First-principles data

1. CrNi3As2 (Ibam): r²SCAN (remark: another spin order may be lower) magnetic moment 2.64 μB/formula unit
2. CrNi2Pd6 (C2/m): r²SCAN net magnetic moment 0.6 μB/formula unit